Simulation summary

## AuScTe2 (Amm2)
r²SCAN+rVV10 results
DOS at EF with SOC: 0.19 per eV per atom